According to PET-OMat-S (machine-learned potential), Sn3SSe2 (No. 12) has a volume of the conventional unit cell (24 atoms) of 643.9 Å³.

At the DFT (PBEsol) level, Hf5Cd3 (No. 123) shows a conventional cell volume of 165.8 Å³, a number of atoms in the cell of 8 and a volume per atom of 20.72 Å³.

According to DFT (PBEsol), Rh5Ni (No. 187) has a volume of the unit cell (Z = 1) of 78.79 Å³.

According to DFT-LDA, TiNbVW (F-43m) has a volume of the unit cell (16 atoms) of 240.7 Å³.

At the r²SCAN+rVV10 level, Na2NiTi5O12 (No. 6) shows a unit cell volume (Z = 1) of 249.0 Å³.

According to r²SCAN+rVV10, Ca2TiNbO6 (No. 148) has a conventional cell volume (hexagonal axes) of 351.3 Å³ and a number of atoms in the cell of 30.

According to r²SCAN+U, β-MnO2 (No. 136) has a unit cell volume (Z = 2) of 55.44 Å³.

At the r2SCAN meta-GGA level, Zr3NbAl2C2 (No. 187) shows a cell volume (Z = 2) of 265.2 Å³ and a volume per atom of 16.57 Å³.

At the r2SCAN meta-GGA level, Al7N5P2 (No. 119) shows a conventional cell volume (Z = 2) of 356.1 Å³.

At the r2SCAN meta-GGA level, TaCoAs (No. 62) shows a volume of the conventional unit cell (Z = 4) of 165.4 Å³ and a volume per atom of 13.78 Å³.

At the rVV10 level, AlGa3S4Cl4 (No. 8) shows a conventional cell volume of 570.5 Å³, a number of atoms in the cell of 24 and a volume per atom of 23.77 Å³.

At the r2SCAN meta-GGA level, CsPbVO4 (No. 62) shows a unit cell volume (28 atoms) of 517.2 Å³.

At the DFT (PBE) level, KCaBi (No. 129) shows a unit cell volume of 249.5 Å³, a number of formula units Z of 2 and a volume per atom of 41.59 Å³.

At the DFT-LDA level, Sc2InGaO6 (Cm) shows a unit cell volume of 244.6 Å³ and a number of formula units Z of 2.

At the r²SCAN+SOC level, Zn4STe3 (No. 8) shows a unit cell volume of 418.2 Å³ and a number of atoms in the cell of 16.

According to PBE+D3(BJ), WSTe (No. 160) has a unit-cell volume (hexagonal axes) of 185.1 Å³ and a number of atoms in the cell of 9.

According to r2SCAN meta-GGA, Ti2O (No. 63) has a cell volume of 295.4 Å³, a number of formula units Z of 8 and a volume per atom of 12.31 Å³.

At the MACE-MPA-0 (machine-learned potential) level, B2 NiSi shows a unit cell volume of 22.26 Å³ and a number of formula units Z of 1.

According to DFT (PBEsol), Ag2ZnGa (No. 119) has a volume of the conventional unit cell (Z = 2) of 126.5 Å³.

At the r²SCAN+rVV10 level, Mg2NiP2 (No. 12) shows a volume of the unit cell (Z = 4) of 305.2 Å³.

According to rMS-RPBEl, Pd2Zn3 (No. 164) has a unit-cell volume (5 atoms) of 79.74 Å³.

At the DFT-LDA level, Nb4C3N (Pm-3m) shows a conventional cell volume (8 atoms) of 86.16 Å³ and a volume per atom of 10.77 Å³.

According to DFT (PBEsol), PdSeS (No. 19) has a conventional cell volume (Z = 4) of 239.9 Å³.

According to r2SCAN meta-GGA, La2CoC4 (No. 72) has a unit-cell volume (28 atoms) of 423.4 Å³.

According to DFT (PBE), ZnIn6SiN8 (No. 156) has a volume of the unit cell (16 atoms) of 231.6 Å³.

At the r2SCAN meta-GGA level, AlB2-type ZrB2 (No. 191) shows a unit-cell volume (Z = 1) of 30.84 Å³.

At the r2SCAN meta-GGA level, Tl2HfO3 (Pnma) shows a unit-cell volume of 524.4 Å³ and a number of formula units Z of 4.

At the DFT (PBEsol) level, LiTiPtGa (No. 216) shows a cell volume V (16 atoms) of 222.7 Å³ and a volume per atom of 13.92 Å³.

At the PET-OMat-S (machine-learned potential) level, CrTiCN (No. 47) shows a conventional cell volume (4 atoms) of 38.05 Å³.

According to r2SCAN meta-GGA, W3SiN5 (No. 149) has a volume of the unit cell (Z = 6) of 567.0 Å³ and a volume per atom of 10.50 Å³.

At the r2SCAN meta-GGA level, NiGa2 (No. 123) shows a volume of the unit cell of 44.73 Å³ and a number of formula units Z of 1.

At the r2SCAN meta-GGA level, FeCo3Ge2 (Immm) shows a unit cell volume (Z = 4) of 281.8 Å³.